Calculated properties

tetragonal NaLi₃SiO₄ (space group I4₁/a), Vac_Si by r²SCAN with HSE06 band edges (remark: further charges may be stable) → acceptor ionization energy (-1/0) 3.09 eV, trap depth Ec − Et (-1/0) 3.38 eV, trap level Et − Ev (-2/-1) 3.13 eV, trap depth Ec − Et (-2/-1) 3.34 eV, trap level Et − Ev (-3/-2) 3.70 eV, trap depth Ec − Et (-3/-2) 2.78 eV
orthorhombic perovskite LaGaO₃, Vac_La by hybrid DFT (HSE06) → trap level Et − Ev (-3/+1) 1.26 eV, trap depth Ec − Et (-3/+1) 4.15 eV
monoclinic InGaZnO₄ (space group P2/m), Vac_Ga–W_In complex, an ordered alloy by DFT (r2SCAN) (remark: W_In–v_Ga can rearrange into a lower defect) → trap level Et − Ev (+1/+2) -0.10 eV
orthorhombic K₃NbSe₄ (space group Pnma), W_Nb by r²SCAN+rVV10 with HSE06 band edges → trap level Et − Ev (0/+1) 1.65 eV, donor ionization energy (0/+1) 1.01 eV, acceptor ionization energy (-1/0) 2.40 eV, trap depth Ec − Et (-1/0) 0.25 eV
orthorhombic PrBO₃, Mg_Pr by DD-RSH-CAM (remark: 4f levels left out) → trap level Et − Ev (-1/+1) 2.19 eV, trap depth Ec − Et (-1/+1) 5.83 eV
A-type La₂O₃, Hᵢ–Hf_La complex by hybrid DFT (HSE06) (remark: a level of Hf_La–H_i(-1) may be missing) → acceptor ionization energy (-1/0) 5.05 eV, trap depth Ec − Et (-1/0) 0.26 eV
wurtz-stannite AgCd₂GaS₄, Vac_S, site 4b at 0.23 0.67 0.61 by r²SCAN with HSE06 band edges (remark: further charges may be stable) → trap level Et − Ev (0/+2) 1.04 eV, trap depth Ec − Et (0/+2) 1.18 eV
orthorhombic ScNbO₄ (space group Pnc2), vanadium dopant on a Sc site by hybrid DFT (HSE06) → trap level Et − Ev (+1/+2) 1.82 eV, trap depth Ec − Et (+1/+2) 3.10 eV, trap level Et − Ev (0/+1) 2.59 eV, donor ionization energy (0/+1) 2.33 eV, acceptor ionization energy (-1/0) 4.32 eV, trap depth Ec − Et (-1/0) 0.60 eV
triclinic Al₁₁O₁₅N (space group P1), N_Al, site 1a at 0.52 0.24 0.86 by hybrid DFT (HSE06) (remark: further charges may be stable) → trap level Et − Ev (-2/-1) 3.34 eV, trap depth Ec − Et (-2/-1) 2.62 eV, trap level Et − Ev (-3/-2) 4.36 eV, trap depth Ec − Et (-3/-2) 1.59 eV, trap level Et − Ev (-4/-3) 5.45 eV, trap depth Ec − Et (-4/-3) 0.50 eV
alpha-quartz SiO₂ (space group P3₂21), C_O by PBE0 → trap level Et − Ev (0/+2) 2.35 eV, acceptor ionization energy (-1/0) 5.51 eV, trap level Et − Ev (-2/-1) 6.07 eV
CaO, Li_Ca by DD-RSH-CAM (remark: further charges may be stable) → acceptor ionization energy (-1/0) 1.74 eV, trap depth Ec − Et (-1/0) 5.32 eV
β-Ga2O3 (space group C2/m), N on O's site next to a vacancy of Ga by PBE0 (remark: N_O–v_Ga(-4) may not be converged; N_O–v_Ga can rearrange into a lower defect) → trap level Et − Ev (-4/-3) 3.96 eV
α-Al₂O₃, Hf_Al–Ge_Al complex by DFT (r2SCAN) (remark: some electrons of Ge_Al–Hf_Al(-4) may be the host's own; Ge_Al–Hf_Al(-4) may not be converged; the host may rearrange around Ge_Al–Hf_Al(-4)) → trap level Et − Ev (-4/-2) 7.32 eV
tetragonal BaSe₃ (space group P4̄2₁m), Cl_Se, site 4e at 0.19 0.69 0.48 by hybrid DFT (HSE06) → trap level Et − Ev (0/+1) 0.75 eV, donor ionization energy (0/+1) 1.17 eV, acceptor ionization energy (-1/0) 1.07 eV, trap depth Ec − Et (-1/0) 0.85 eV
AlN, Sn_Al by DFT (r2SCAN) → trap level Et − Ev (-1/+1) 3.93 eV
tungstenite (WS₂) (space group P6₃/mmc), Hᵢ–Cl_S complex by DFT (r2SCAN) → trap level Et − Ev (0/+2) 0.20 eV, acceptor ionization energy (-1/0) 1.02 eV
MgSiP2 (space group Pna21), Tb on Mg's site by r²SCAN with HSE06 band edges (remark: 4f levels left out) → trap level Et − Ev (0/+1) 2.16 eV, donor ionization energy (0/+1) 0.38 eV, acceptor ionization energy (-1/0) 2.47 eV, trap depth Ec − Et (-1/0) 0.07 eV
orthorhombic Sr₂Al₂O₅ (space group Ima2), Alᵢ by hybrid DFT (HSE06) → trap level Et − Ev (+1/+3) 3.60 eV, trap depth Ec − Et (+1/+3) 0.97 eV
GaN, Vac_Ga by hybrid DFT (HSE06) → trap level Et − Ev (-3/-2) 2.22 eV, trap depth Ec − Et (-3/-2) 0.98 eV
cubic In₂O₃, Cuᵢ by DD-RSH-CAM → trap level Et − Ev (+2/+3) 0.36 eV, trap depth Ec − Et (+2/+3) 3.33 eV, trap level Et − Ev (+1/+2) 3.11 eV, trap depth Ec − Et (+1/+2) 0.59 eV, trap level Et − Ev (0/+1) 3.67 eV, donor ionization energy (0/+1) 0.03 eV
tetragonal Cu₂CdGeTe₄ (space group I4̄2m), In_Cd by DD-RSH-CAM → trap level Et − Ev (0/+1) 0.79 eV, donor ionization energy (0/+1) 0.02 eV
monoclinic Bi₂O₃ (space group P2₁/c), C_O, site 4e at 0.22 0.05 0.34 by DD-RSH-CAM (remark: further charges may be stable) → trap level Et − Ev (-2/+4) 2.76 eV, trap depth Ec − Et (-2/+4) 1.13 eV
triclinic Hf₇ZrO₁₆ (space group P1), Al_Hf, site 1a at 0.53 0.03 0.56 by r²SCAN with HSE06 band edges → trap level Et − Ev (-1/+1) 1.13 eV, trap depth Ec − Et (-1/+1) 4.78 eV
trigonal BaTa₂O₆ (space group P3̄1m), Ti_Ta by hybrid DFT (HSE06) → trap level Et − Ev (-1/+1) 1.14 eV, trap depth Ec − Et (-1/+1) 4.80 eV, trap level Et − Ev (-2/-1) 5.10 eV, trap depth Ec − Et (-2/-1) 0.83 eV
orthorhombic Ba₅Se₄S (space group Immm), F_Se, site 4j at 0.5 0 0.3 by hybrid DFT (HSE06) → trap level Et − Ev (0/+1) 2.80 eV, donor ionization energy (0/+1) 0.04 eV
Ge, Oᵢ–S_Ge complex by DFT (r2SCAN) → trap level Et − Ev (+1/+2) 0.05 eV, trap level Et − Ev (0/+1) 0.29 eV
monoclinic TiSnO₃ (space group P2₁/m), Vac_Ti by r²SCAN+rVV10 with HSE06 band edges (remark: further charges may be stable) → trap level Et − Ev (0/+1) 0.38 eV, donor ionization energy (0/+1) 2.70 eV, trap level Et − Ev (-2/0) 0.71 eV, trap depth Ec − Et (-2/0) 2.38 eV, trap level Et − Ev (-4/-2) 2.17 eV, trap depth Ec − Et (-4/-2) 0.92 eV
TlCuThSe3 (space group Cmcm), Se vacancy, site 8f at 0 0.37 0.57 by hybrid DFT (HSE06) (remark: further charges may be stable) → trap level Et − Ev (+1/+2) 1.16 eV, trap depth Ec − Et (+1/+2) 1.10 eV, trap level Et − Ev (0/+1) 1.36 eV, donor ionization energy (0/+1) 0.90 eV, trap level Et − Ev (-2/0) 2.10 eV, trap depth Ec − Et (-2/0) 0.16 eV
monoclinic C₄H₂Cl₂N₄O₂ (space group C2/c), Vac_C by hybrid DFT (HSE06) (remark: further charges may be stable) → trap level Et − Ev (0/+1) 0.84 eV, donor ionization energy (0/+1) 2.66 eV, trap level Et − Ev (-2/0) 3.47 eV, trap depth Ec − Et (-2/0) 0.03 eV
Mg2AsN3 (space group Cmc21), Mo on As's site by r²SCAN with HSE06 band edges → trap level Et − Ev (0/+1) 2.37 eV, donor ionization energy (0/+1) 1.73 eV, acceptor ionization energy (-1/0) 3.89 eV
MgTeO4 (space group P2/c), Sb on Te's site by DD-RSH-CAM (remark: further charges may be stable) → acceptor ionization energy (-1/0) 2.63 eV, trap depth Ec − Et (-1/0) 2.70 eV
CuAlTeSe (space group Cc), Te vacancy by r²SCAN with HSE06 band edges (remark: further charges may be stable) → trap level Et − Ev (0/+2) 0.54 eV, trap depth Ec − Et (0/+2) 1.62 eV, trap level Et − Ev (-2/0) 1.70 eV, trap depth Ec − Et (-2/0) 0.46 eV